Crystal	Symmetry	Theory	Result	expt.
Sr3LaFe2O8	Amm2	r2SCAN+U	energy above the ground-state hull 7 meV per atom; mass density 5.68 g/cm³	-
margarite (CaAl<sub>4</sub>Si<sub>2</sub>O<sub>10</sub>(OH)<sub>2</sub>)	-	r²SCAN	energy above the ground-state hull 0.0 meV per atom; cohesion energy 6.04 eV/atom; mass density 3.08 g/cm³	density 3.03 g/cm³ (margarite)
KNp<sub>2</sub>Br<sub>6</sub>	C2/m, no. 12	r2SCAN+rVV10	energy above the ground-state hull 102 meV per atom; cohesion energy 3.98 eV/atom; mass density 4.94 g/cm³	-
K<sub>2</sub>CoSnO<sub>4</sub>	I-4, no. 82	r2SCAN+U	energy above the ground-state hull 46 meV per atom; mass density 4.04 g/cm³; formation energy with SOC -1.671 eV/atom	-